Simulation summary

Formula & Symmetry & Theory & Log moment slope with log volume & Hydrostatic bulk modulus [GPa] \\
\hline
AsCu$_{3}$F$_{12}$ & #229 & DFT-r2SCAN & 0.08 & 90.1 \\
Cr2P3O10 & P21/m & r2SCAN+U & 0.08 & 108 \\
NiSnF4 & C2 & r2SCAN+U+rVV10 & 0.02 & 36.1 \\
Cr-Ir compound CrIr$_{3}$ & #59 & DFT-r2SCAN & 3.37 & 296 \\
Hf-Co-Rh-Zn compound HfCoRhZn & #216 & DFT-r2SCAN & 4.57 & 163 \\
Gd-Ga compound GdGa$_{6}$ & #125 & DFT-r2SCAN & 0.05 & 67.3 \\
Ni3Pt4Sn & I4/mmm & DFT-r2SCAN & 1.68 & 215 \\
Y-Cu-In compound Y$_{4}$Cu$_{3}$In & #25 & DFT-r2SCAN & -0.92 & 67.1 \\
La12MgCo6 & Im-3 & DFT-r2SCAN & 3.45 & 33.6 \\
Mn5Co & Cmmm & DFT-r2SCAN & 0.65 & 96.2 \\
Bi2ScIrO8 & Cmmm & DFT-r2SCAN & 2.96 & 131 \\
Fe-Pt-Zn compound FePt$_{2}$Zn & #47 & DFT-r2SCAN & 0.26 & 207 \\
Fe-Co compound Fe$_{3}$Co & #2 & DFT-r2SCAN & 0.42 & 197 \\
Ti-Nb-Mn compound TiNb$_{6}$Mn$_{2}$ & #12 & DFT-r2SCAN & 1.95 & 125 \\
Ti-Mn-In compound Ti$_{4}$MnIn$_{3}$ & #123 & DFT-r2SCAN & 10.1 & 106 \\
Fe$_{14}$GaGe (iron gallium germanide) & #65 & DFT-r2SCAN & 0.63 & 163 \\
Ag$_{2}$MnAlTe$_{4}$ (silver manganese aluminum telluride) & #82 & r2SCAN+rVV10 & 0.50 & 47.5 \\
HfCoIr & Imma & DFT-r2SCAN & 1.04 & 221 \\
Hf-Fe-Ru compound Hf$_{5}$Fe$_{4}$Ru & #123 & DFT-r2SCAN & 4.17 & 165 \\
Zr$_{4}$Zn$_{2}$C (zirconium zinc carbide) & #227 & DFT-r2SCAN & 0.40 & 130 \\
HfFe$_{6}$P$_{4}$ (hafnium iron phosphide) & #187 & DFT-r2SCAN & 3.19 & 157 \\
quadruple perovskite Cu$_{3}$Fe$_{4}$O$_{12}$Sr & - & r2SCAN+U & 0.15 & 198 \\
La-Fe-Ga compound La$_{3}$Fe$_{4}$Ga$_{4}$ & #217 & DFT-r2SCAN & 0.68 & 74.4 \\
Mo-Cr compound Mo$_{5}$Cr$_{3}$ & #65 & DFT-r2SCAN & 8.20 & 222 \\